Calculated properties

At the r2SCAN+rVV10 level, the (100) surface plane of orthorhombic Ba$_{5}$Fe$_{4}$S$_{11}$ in Pmn2$_{1}$ (S-terminated, with Ba and BaS beneath, from the bulk band edges) shows a conduction band minimum below the vacuum level of 3.2 eV.
According to r2SCAN meta-GGA, the (0001) surface plane of trigonal F$_{6}$PdSrZn in P312 (terminated by a half layer of ZnPd, with 3 F beneath, from the bulk band edges) has a conduction band minimum below the vacuum level of 4.5 eV.